- CsAg(NO₃)₂ (C2/m), conduction electrons: HSE06 + SOC maximum S²σ/τ at 300 K 11 ×10¹⁰ W/(m K² s), maximum S²σ/τ at 600 K 17 ×10¹⁰ W/(m K² s), maximum S²σ/τ at 900 K 18 ×10¹⁰ W/(m K² s)
- PtSi₃As₂ (P1), valence-band holes: r2SCAN + SOC (remark: The undoped crystal's own electrons and holes change the coefficient by 10 μV/K or more up to 10¹⁸ per cm³ at 600 K and up to 10¹⁹ at 900 K, and the second set's often at heavier doping and lower temperature too. Those values, of which some even have their sign reversed, hang on the gap, and on giving electrons and holes the same relaxation time. r2SCAN usually makes a gap too narrow. HSE06 gives these bands a gap of 0.76 eV) maximum S²σ/τ at 300 K 14 ×10¹⁰ W/(m K² s), maximum S²σ/τ at 600 K 35 ×10¹⁰ W/(m K² s), maximum S²σ/τ at 900 K 53 ×10¹⁰ W/(m K² s)
- YRh₃Si₂ (Imma), valence-band holes: r2SCAN + SOC (remark: The undoped crystal's own electrons and holes change the coefficient by 10 μV/K or more up to 10²¹ per cm³ at 300 K, up to 10²¹ at 600 K and up to 10²¹ at 900 K, and the second set's often at heavier doping and lower temperature too. Those values hang on the overlap, and on giving electrons and holes the same relaxation time) maximum S²σ/τ at 300 K 1.3 ×10¹⁰ W/(m K² s), maximum S²σ/τ at 600 K 3.8 ×10¹⁰ W/(m K² s), maximum S²σ/τ at 900 K 6.4 ×10¹⁰ W/(m K² s)
- TaCoGe (Pnma), valence-band holes: r2SCAN + SOC (remark: The undoped crystal's own electrons and holes change the coefficient by 10 μV/K or more up to 10²¹ per cm³ at 300 K, up to 10²¹ at 600 K and up to 10²¹ at 900 K, and the second set's often at heavier doping and lower temperature too. Those values, of which some even have their sign reversed, hang on the overlap, and on giving electrons and holes the same relaxation time. HSE06 gives these bands no gap) maximum S²σ/τ at 300 K 1.6 ×10¹⁰ W/(m K² s), maximum S²σ/τ at 600 K 1.0 ×10¹⁰ W/(m K² s), maximum S²σ/τ at 900 K 0.31 ×10¹⁰ W/(m K² s)
- Al2SiO4F2 (Pnma), electrons: HSE06 + SOC maximum S²σ/τ at 300 K 2.8 ×10¹⁰ W/(m K² s), maximum S²σ/τ at 600 K 7.8 ×10¹⁰ W/(m K² s), maximum S²σ/τ at 900 K 14 ×10¹⁰ W/(m K² s)
- BaSr3Ti4O12 (I4mm), holes: HSE06 + SOC maximum S²σ/τ at 300 K 19 ×10¹⁰ W/(m K² s), maximum S²σ/τ at 600 K 51 ×10¹⁰ W/(m K² s), maximum S²σ/τ at 900 K 75 ×10¹⁰ W/(m K² s)
- Hf₃SnO₈ (P2), valence-band holes: HSE06 + SOC maximum S²σ/τ at 300 K 20 ×10¹⁰ W/(m K² s), maximum S²σ/τ at 600 K 32 ×10¹⁰ W/(m K² s), maximum S²σ/τ at 900 K 35 ×10¹⁰ W/(m K² s)
- BaMg₄Ge₃ (P4/mmm), valence-band holes: HSE06 + SOC maximum S²σ/τ at 300 K 16 ×10¹⁰ W/(m K² s), maximum S²σ/τ at 600 K 50 ×10¹⁰ W/(m K² s), maximum S²σ/τ at 900 K 74 ×10¹⁰ W/(m K² s)
- TiIrZnAl (F4̄3m), valence-band holes: HSE06 + SOC maximum power factor divided by relaxation time at 300 K with a Seebeck coefficient magnitude of at least 100 μV/K 20 ×10¹⁰ W/(m K² s)
- Zn(HSO₄)₂ (P2₁/c), conduction electrons: HSE06 + SOC maximum S²σ/τ at 300 K 3.1 ×10¹⁰ W/(m K² s), maximum S²σ/τ at 600 K 8.4 ×10¹⁰ W/(m K² s), maximum S²σ/τ at 900 K 15 ×10¹⁰ W/(m K² s)
- gamma-Zr(H₂PO₄)(PO₄)·2H₂O, conduction electrons: HSE06 + SOC (remark: The electrons are so heavy that they may hop rather than move in bands, which the calculation assumes) maximum S²σ/τ at 300 K 7.7 ×10¹⁰ W/(m K² s), maximum S²σ/τ at 600 K 14 ×10¹⁰ W/(m K² s), maximum S²σ/τ at 900 K 17 ×10¹⁰ W/(m K² s)
- Sc₂GeSe₄ (Fd3̄m), valence-band holes: HSE06 + SOC maximum S²σ/τ at 300 K 31 ×10¹⁰ W/(m K² s), maximum S²σ/τ at 600 K 67 ×10¹⁰ W/(m K² s), maximum S²σ/τ at 900 K 92 ×10¹⁰ W/(m K² s)